| Compound | Space group | Theory | Mean electron effective mass [m_e] |
|---|---|---|---|
| Rb2NaVS4 | Fddd | r2SCAN+rVV10 | 2.60 |
| Zn6Se5S | P31m | LDA | 0.10 |
| RbHfSe2F | P21/m | r2SCAN+rVV10 | 0.67 |
| CdPb3Ta4O14 | R-3m | PBEsol | 0.97 |
| LiLa3B2O8 | P-3m1 | r2SCAN | 2.00 |
| zinc-blende GeC | F-43m | GLLB-SC | 0.33 |
| RbSiAsS4 | P21/m | r2SCAN+rVV10 | 0.61 |
| In4S2TeSe3 | P1 | r2SCAN | 0.17 |